Pd-In compound Pd3In (space group Pm-3m)
functional: r2SCAN
elastic constant C44: 69.44 GPa
Poisson's ratio (Hill average): 0.377
longitudinal speed of sound in a polycrystal: 4.423 km/s
transverse speed of sound in a polycrystal: 1.965 km/s
elastic Debye temperature: 261.6 K

ordered Mg0.75Cd0.25S0.25Te0.75 (space group R3m)
functional: PET-OMat-S (machine-learned potential)
elastic constant C44: 10.97 GPa
Poisson's ratio (Hill average): 0.343
longitudinal speed of sound in a polycrystal: 3.711 km/s
transverse speed of sound in a polycrystal: 1.815 km/s
elastic Debye temperature: 191.5 K

Ni3Ag3Sn2 (space group P-6m2)
functional: SevenNet-l3i5 (machine-learned potential)
elastic constant C44: 26.83 GPa
Poisson's ratio (Hill average): 0.386
longitudinal speed of sound in a polycrystal: 3.943 km/s
transverse speed of sound in a polycrystal: 1.702 km/s
elastic Debye temperature: 226.3 K

Ta-Ag-Ga compound TaAgGa2 (space group P4/mmm)
functional: MACE-MPA-0 (machine-learned potential)
elastic constant C44: 61.91 GPa
Poisson's ratio (Hill average): 0.335
longitudinal speed of sound in a polycrystal: 4.338 km/s
transverse speed of sound in a polycrystal: 2.160 km/s
elastic Debye temperature: 283.4 K

yttrium molybdenum boride YMo2B6 (space group P6/mmm)
functional: MACE-MPA-0 (machine-learned potential)
elastic constant C44: 165.8 GPa
Poisson's ratio (Hill average): 0.212
longitudinal speed of sound in a polycrystal: 8.293 km/s
transverse speed of sound in a polycrystal: 5.016 km/s
elastic Debye temperature: 773.7 K

TlLiGeF6 (space group P312)
functional: PET-MAD-S 1.6 (machine-learned potential)
elastic constant C44: 13.38 GPa
Poisson's ratio (Hill average): 0.310
longitudinal speed of sound in a polycrystal: 3.239 km/s
transverse speed of sound in a polycrystal: 1.701 km/s
elastic Debye temperature: 227.0 K

TiPt2Al (space group P4/mmm), on the lattice of TiCu2Al
functional: MACE-MPA-0 (machine-learned potential)
elastic constant C44: 154.1 GPa
Poisson's ratio (Hill average): 0.349
longitudinal speed of sound in a polycrystal: 5.947 km/s
transverse speed of sound in a polycrystal: 2.866 km/s
elastic Debye temperature: 401.1 K

Fe-Co-Pt compound Fe3Co2Pt (space group P-3m1)
functional: EAM (force field)
elastic constant C44: 69.07 GPa
Poisson's ratio (Hill average): 0.343
longitudinal speed of sound in a polycrystal: 5.382 km/s
transverse speed of sound in a polycrystal: 2.633 km/s
elastic Debye temperature: 390.4 K

ordered Cd0.4Zn0.6S0.6Se0.4 (space group R3m)
functional: Stillinger-Weber (force field)
elastic constant C44: 31.73 GPa
Poisson's ratio (Hill average): 0.301
longitudinal speed of sound in a polycrystal: 4.931 km/s
transverse speed of sound in a polycrystal: 2.632 km/s
elastic Debye temperature: 308.8 K

Li2SiN2 (space group I4/mmm)
functional: AM05
elastic constant C44: -1.71 GPa

Co-Ni compound Co4Ni3 (space group I4/mmm)
functional: EAM (force field)
elastic constant C44: 110.6 GPa
Poisson's ratio (Hill average): 0.323
longitudinal speed of sound in a polycrystal: 5.577 km/s
transverse speed of sound in a polycrystal: 2.852 km/s
elastic Debye temperature: 427.1 K

ordered AlAs0.8Sb0.2 (space group R3m)
functional: PET-OMAD-S (machine-learned potential)
elastic constant C44: 30.26 GPa
Poisson's ratio (Hill average): 0.273
Vickers hardness (empirical estimate): 5.032 GPa
longitudinal speed of sound in a polycrystal: 5.267 km/s
transverse speed of sound in a polycrystal: 2.945 km/s
elastic Debye temperature: 338.2 K

ZnCd5S4Te2 (space group P3m1)
functional: Stillinger-Weber (force field)
elastic constant C44: 27.48 GPa
Poisson's ratio (Hill average): 0.292
longitudinal speed of sound in a polycrystal: 4.388 km/s
transverse speed of sound in a polycrystal: 2.376 km/s
elastic Debye temperature: 264.8 K

Mg2HgZn2S5 (space group R3m)
functional: PET-OMat-S (machine-learned potential)
elastic constant C44: 18.52 GPa
Poisson's ratio (Hill average): 0.333
longitudinal speed of sound in a polycrystal: 4.680 km/s
transverse speed of sound in a polycrystal: 2.341 km/s
elastic Debye temperature: 276.4 K

manganese tetraboride (space group P21/c)
functional: r2SCAN
elastic constant C44: 255 GPa
elastic constant C66: 242 GPa

tin lead silicide Sn6PbSi3 (space group R3m)
functional: PET-OMAD-S (machine-learned potential)
elastic constant C44: 14.27 GPa
Poisson's ratio (Hill average): 0.333
longitudinal speed of sound in a polycrystal: 3.521 km/s
transverse speed of sound in a polycrystal: 1.763 km/s
elastic Debye temperature: 188.6 K

sodium lithium phosphide NaLi2P (space group Fm-3m)
functional: PBEsol
elastic constant C44: 33.14 GPa
Poisson's ratio (Hill average): 0.205
longitudinal speed of sound in a polycrystal: 6.493 km/s
transverse speed of sound in a polycrystal: 3.956 km/s
elastic Debye temperature: 528.3 K

ordered Cd0.25Zn0.75S0.5Te0.5 (space group R3m)
functional: PET-MAD-S 1.6 (machine-learned potential)
elastic constant C44: 18.21 GPa
Poisson's ratio (Hill average): 0.315
longitudinal speed of sound in a polycrystal: 4.027 km/s
transverse speed of sound in a polycrystal: 2.095 km/s
elastic Debye temperature: 237.9 K

Ti-Pt-Al compound Ti4PtAl5 (space group P4/mmm)
functional: EAM (force field)
remark: doubtful: it relaxed to a cell whose proportions differ from the given one's by over 8%
elastic constant C44: 31.83 GPa
Poisson's ratio (Hill average): 0.354
longitudinal speed of sound in a polycrystal: 4.894 km/s
transverse speed of sound in a polycrystal: 2.328 km/s
elastic Debye temperature: 304.0 K

ordered ZrIn0.5Al0.5 (space group I-4m2)
functional: MACE-MPA-0 (machine-learned potential)
elastic constant C44: 47.44 GPa
Poisson's ratio (Hill average): 0.311

zinc silicon nitride (space group I-42d)
functional: SevenNet-0 (machine-learned potential)
elastic constant C44: 152.4 GPa
Poisson's ratio (Hill average): 0.279
longitudinal speed of sound in a polycrystal: 8.326 km/s
transverse speed of sound in a polycrystal: 4.612 km/s
elastic Debye temperature: 697.7 K

potassium magnesium arsenide KMg4As3 (space group P4/mmm)
functional: PET-OMat-S (machine-learned potential)
elastic constant C44: 0.89 GPa
Poisson's ratio (Hill average): 0.334

hafnium aluminum niobium nitride HfAlNbN3 (space group P3m1)
functional: PET-OMat-S (machine-learned potential)
elastic constant C44: 153.4 GPa
Poisson's ratio (Hill average): 0.277
longitudinal speed of sound in a polycrystal: 6.874 km/s
transverse speed of sound in a polycrystal: 3.818 km/s
elastic Debye temperature: 577.9 K

InAlPSb (space group P3m1)
functional: PBEsol
elastic constant C44: 22.61 GPa
Poisson's ratio (Hill average): 0.290
Vickers hardness (empirical estimate): 4.323 GPa
longitudinal speed of sound in a polycrystal: 4.645 km/s
transverse speed of sound in a polycrystal: 2.524 km/s
elastic Debye temperature: 278.7 K

ordered Cd0.125Hg0.5Zn0.375Se (space group R3m)
functional: PET-OMat-S (machine-learned potential)
elastic constant C44: 16.62 GPa
Poisson's ratio (Hill average): 0.325
longitudinal speed of sound in a polycrystal: 3.289 km/s
transverse speed of sound in a polycrystal: 1.674 km/s
elastic Debye temperature: 184.1 K

ordered Sn0.5Si2.5N4 (space group F-43m)
functional: PBEsol
elastic constant C44: 256.3 GPa
Poisson's ratio (Hill average): 0.227
Vickers hardness (empirical estimate): 27.79 GPa
longitudinal speed of sound in a polycrystal: 10.36 km/s
transverse speed of sound in a polycrystal: 6.160 km/s
elastic Debye temperature: 973.4 K

Sr-Ca-Mg-Ga compound SrCaMgGa (space group F-43m)
functional: HSEsol
elastic constant C44: 31.28 GPa
Poisson's ratio (Hill average): 0.225
longitudinal speed of sound in a polycrystal: 4.208 km/s
transverse speed of sound in a polycrystal: 2.508 km/s
elastic Debye temperature: 269.6 K

Ni-Cu-Al compound NiCu2Al (space group F-43m)
functional: PBEsol
elastic constant C44: 125.2 GPa
Poisson's ratio (Hill average): 0.387

Al2Ga4P5Sb (space group P3m1)
functional: PET-OMat-S (machine-learned potential)
elastic constant C44: 35.22 GPa
Poisson's ratio (Hill average): 0.255
Vickers hardness (empirical estimate): 6.056 GPa
longitudinal speed of sound in a polycrystal: 5.674 km/s
transverse speed of sound in a polycrystal: 3.253 km/s
elastic Debye temperature: 382.5 K

rubidium lithium mercury fluoride RbLiHgF6 (space group P312)
functional: PET-MAD-S 1.6 (machine-learned potential)
elastic constant C44: 11.92 GPa
Poisson's ratio (Hill average): 0.341
longitudinal speed of sound in a polycrystal: 3.036 km/s
transverse speed of sound in a polycrystal: 1.493 km/s
elastic Debye temperature: 192.7 K

Ag2BeGeS4 (space group I-42m)
functional: PET-OMAD-S (machine-learned potential)
elastic constant C44: 40.60 GPa
Poisson's ratio (Hill average): 0.325
longitudinal speed of sound in a polycrystal: 4.947 km/s
transverse speed of sound in a polycrystal: 2.519 km/s
elastic Debye temperature: 313.8 K

Ni-Ag compound Ni5Ag (space group P4/mmm)
functional: PET-OMat-S (machine-learned potential)
elastic constant C44: 93.48 GPa
Poisson's ratio (Hill average): 0.326
longitudinal speed of sound in a polycrystal: 5.317 km/s
transverse speed of sound in a polycrystal: 2.702 km/s
elastic Debye temperature: 394.7 K